Calculations on an InSe/ZrNI heterobilayer with r2SCAN+rVV10 with HSE06 band edges yield a conduction band lineup (InSe measured from ZrNI) of 0.172 eV.
With r2SCAN+rVV10 with HSE06 band edges, we obtain for a MoTeS/WS2 heterobilayer a conduction band lineup (MoTeS measured from WS2) of -0.924 eV.
With r2SCAN+rVV10 with HSE06 band edges, we obtain for a PtSTe/WSe2 heterobilayer a conduction band lineup (PtSTe measured from WSe2) of -0.240 eV.
With r2SCAN+rVV10 with HSE06 band edges, we obtain for a MoTe2/HfS3 heterobilayer a conduction band lineup (MoTe2 measured from HfS3) of 0.882 eV.
Calculations on a SnS/PtSe2 heterobilayer with r2SCAN+rVV10 with HSE06 band edges yield a conduction band lineup (SnS measured from PtSe2) of 0.899 eV.
Calculations on MoSe2 on WSeTe with r2SCAN+rVV10 with HSE06 band edges yield a conduction band lineup (MoSe2 measured from WSeTe) of -0.571 eV.
With r2SCAN+rVV10 with HSE06 band edges, we obtain for a HfS2/ZrSSe heterobilayer a conduction band lineup (HfS2 measured from ZrSSe) of 0.0821 eV.
Calculations on a SnS2/BiI3 heterobilayer with r2SCAN+rVV10 with HSE06 band edges yield a conduction band lineup (SnS2 measured from BiI3) of -0.274 eV.